Simulation summary

crystal, space group, method, cell volume V [Å³], number of atoms in the cell, volume per atom [Å³]
AgLaSb2, #129, PET-OMAD-S (machine-learned potential), 203.8, 8, 25.48
Ge3N5Sc, #11, r²SCAN, 882.0, 72, 12.25